Simulation summary

HfAgGa₂ (space group P4/mmm, tetragonal) / r2SCAN / mean atomic volume 17.2 Å^3/atom
tetragonal GeO₂ (100) grown on tetragonal PrOI (001) / r2SCAN+rVV10 with HSE06 band edges (remark: 4f levels left out) / Ev(film) - Ev(substrate) -2.67 eV / Ec(film) - Ec(substrate) -3.25 eV
Nb₃CN₂ (space group Ima2, orthorhombic) / SevenNet-0 (machine-learned potential) / E_form -0.64 eV atom⁻¹
Ba₂Pd₄ZnSn₃ (space group P4̄m2, tetragonal) / r2SCAN / colour parameter L* 82 / CIE a* -2 / CIELAB yellow-blue coordinate b* 20 / CIE 1976 a,b chroma 20
zincblende magnesium selenide, +2.4% equibiaxial strain in (001) / PBEsol / mean atomic volume 26.4 Å^3/atom
HgZnSe₂ (space group Pna2₁, orthorhombic), point defect Se_Hg / HSE06 / double donor level (+2/+1) above Ev 0.13 eV / double donor level (+2/+1) below Ec 0.94 eV / donor level (+1/0) above Ev 0.21 eV / donor ionization energy (+1/0) 0.86 eV
Bi4MnS7 (space group C2/m) / r2SCAN / ⟨μ_spin(Mn)⟩ including induced moments 5 μB
Fe₃Co₄Ge₂ (space group P3̄m1, trigonal) / PET-OMat-S (machine-learned potential) / E_form -0.14 eV atom⁻¹
La₂Se₃ (lanthanum sesquiselenide) (space group R3̄c, rhombohedral) / r2SCAN+rVV10 / Bader partial charge averaged over La sites 1.89 e / Bader partial charge averaged over Se sites -1.26 e
W11MoO36 (space group Pmmm), (001) surface, ending in half a plane of O over O, W2O2, O, 2 O, WO, 2 O, O, W2O2, O, 2 O, WO, 2 O, O, W2O2, O, 2 O and WO, from the bulk band edges / HSE06 / surface EA 6.83 eV
InGa₂Te₄ (space group I4̄2m, tetragonal) / r2SCAN+rVV10 / 400–700 nm absorption cross section per volume of a sphere in water in the small-particle limit 7.3 μm²/μm³ / 700–1350 nm absorption cross section per volume of a sphere in water in the small-particle limit 8.9 μm²/μm³
YCoP (space group P6₃/mmc, hexagonal) / r2SCAN / shear modulus 64.8 GPa / modulus of elasticity in tension 167 GPa / Poisson ratio 0.29 / mass per unit volume 5.87 g/cm3 / bulk modulus (K) 127 GPa / universal elastic anisotropy (AU) 0.14
Y₂Ag₂MgGa₂ (space group P1̄, triclinic), ordered variant in C2/m / TASK / density of states N(E) averaged over approximately EF ± 0.4 eV 0.454 states/eV per atom
FrTcF6 (space group R-3m) / r2SCAN / average Bader volume per Fr atom 40.4 Å3 / average Bader volume per Tc atom 9.2 Å3 / average Bader volume per F atom 17.3 Å3
Yb4Sb2O (space group I4/mmm), on the lattice of Yb4As2O / PBE0 (remark: 4f levels left out) / calculated band gap 1.33 eV
YGa₂AlAs₄ (space group I4̄2m, tetragonal) / PET-OMAD-S (machine-learned potential) / lowest zone-center optical phonon frequency (negative if imaginary) 51.91 1/cm